Calculated properties

Q: What does r2SCAN+SOC give for Al4N3P (P3m1)?
A: The unit cell volume (8 atoms) is 99.79 Å³.

Q: What does r2SCAN+rVV10 give for rubidium mercury oxide (Rb2HgO2) (I4/mmm)?
A: The volume of the conventional unit cell (10 atoms) is 236.3 Å³ and the volume per atom is 23.63 Å³.

Q: What does MACE-MPA-0 (machine-learned potential) give for TaNiSi2 (Pmn21)?
A: The cell volume is 104.4 Å³ and the number of formula units Z is 2.

Q: What does LDA give for NiSiAs (F-43m)?
A: The unit cell volume is 175.0 Å³ and the number of atoms in the cell is 12.

Q: What does GGA-PBEsol give for NaZnAs (P4/nmm)?
A: The unit cell volume (Z = 2) is 120.1 Å³.

Q: What does r2SCAN+rVV10 give for CuK2AsCl6 (C2)?
A: The conventional cell volume (20 atoms) is 495.0 Å³ and the volume per atom is 24.75 Å³.

Q: What does MS0 give for PbSbO2I (Cmcm)?
A: The conventional cell volume is 445.3 Å³ and the number of atoms in the cell is 20.

Task: estimate the r2SCAN+SOC result for the Zr-Zn compound Zr5Zn (P-62m).
Answer: cell volume (Z = 1) 130.9 Å³ and volume per atom 21.82 Å³

Task: estimate the r2SCAN+rVV10 result for lutetium iron oxide (LuFe2O4) (R-3m).
Answer: unit cell volume (hexagonal axes) 250.3 Å³ and number of atoms in the cell 21

Q: What does EAM (force field) give for the Co-Pd compound CoPd (R-3m)?
A: The unit cell volume (hexagonal axes) is 79.26 Å³ and the number of formula units Z is 3.

Task: estimate the GGA-PBEsol result for SrCs2SiO4 (P2_1/m).
Answer: unit-cell volume 310.4 Å³ and number of formula units Z 2

Task: estimate the r²SCAN result for neodymium tantalate (NdTaO4) (C2/c).
Answer: cell volume V (24 atoms) 318.7 Å³ and volume per atom 13.28 Å³

Q: What does GGA-PBEsol give for the Mg-La-Cu-Al compound MgLaCu2Al (I-4m2)?
A: The unit cell volume is 192.6 Å³ and the number of formula units Z is 2.

Task: estimate the SevenNet-0 (machine-learned potential) result for the Ce-Ag-Cd compound CeAgCd2 (Pm-3m).
Answer: volume of the conventional unit cell (Z = 4) 379.7 Å³

Task: estimate the PET-OMat-S (machine-learned potential) result for the V-Mo-Ni compound VMoNi4 (C2/m).
Answer: volume of the unit cell 142.4 Å³, number of atoms in the cell 12 and volume per atom 11.87 Å³

Q: What does GGA-PBEsol give for the Mo-Ni compound MoNi2 (Fd-3m)?
A: The volume of the conventional unit cell (24 atoms) is 283.4 Å³ and the volume per atom is 11.81 Å³.

Task: estimate the GGA-PBEsol result for copper cadmium tin sulfide (Cu2CdSnS4) (Ama2).
Answer: cell volume (Z = 4) 667.0 Å³ and volume per atom 20.85 Å³

Task: estimate the r²SCAN result for calcium titanium oxide (Ca2TiO4) (P2_1/c).
Answer: volume of the unit cell 347.2 Å³ and number of atoms in the cell 28

Task: estimate the r²SCAN result for potassium titanium fluoride (KTiF4) (Cmcm).
Answer: unit-cell volume (Z = 4) 377.3 Å³

Task: estimate the r2SCAN+rVV10 result for beryllium aluminum fluoride (BeAlF5) (Cmc2_1).
Answer: volume of the unit cell 334.6 Å³ and number of formula units Z 4

Task: estimate the r²SCAN result for Cd5HgS6 (Cm).
Answer: unit cell volume 613.7 Å³ and number of formula units Z 2

Q: What does PET-OMat-S (machine-learned potential) give for titanium iron cobalt silicide (TiFeCoSi) (I-4m2)?
A: The unit cell volume is 93.49 Å³ and the number of atoms in the cell is 8.

Task: estimate the HSE result for cerium gallium aluminum silicide (Ce2GaAl4Si) (Amm2).
Answer: unit-cell volume 309.5 Å³ and number of formula units Z 2

Task: estimate the PET-MAD-S 1.6 (machine-learned potential) result for CuLiAuPSe4 (I-4).
Answer: volume of the unit cell (16 atoms) 355.5 Å³